First-principles data

formula & symmetry & case & functional & result \\
\hline
Mo$_{2}$Ni$_{21}$B$_{6}$ & Fm$\bar{3}$m & - & r²SCAN & cell volume per atom 10 A^3/atom \\
Zr6AgAu & Pm-3 & - & r²SCAN & unscreened plasma frequency 3.68 eV; root-mean-square Fermi velocity 3.07 ×10⁵ m/s; electrical resistivity times electron MFP 12.6 ×10⁻¹⁶ Ω m² \\
(100)-oriented AgNb$_{2}$PS$_{10}$ surface & C2/c & outermost layer S, subsurface Ag & r2SCAN+rVV10 & E$_{surf}$ 0.2 J/m2 \\
AuCuAl$_{2}$O$_{4}$ & P$\bar{6}$m2 & - & GGA-PBEsol & lowest optical phonon frequency at Γ (imaginary shown as negative) 71.62 cm-1; mean high-frequency relative permittivity 7.295; orientation-averaged phonon thermal conductivity at room temperature 34.29 W m-1 K-1; lattice thermal conductivity perpendicular to the c axis at room temperature 39.85 W m-1 K-1; κ$_{L}$ along the c axis at room temperature 23.17 W m-1 K-1; direction-averaged lattice contribution to the thermal conductivity at room temperature with every element isotopically pure 34.52 W m-1 K-1 \\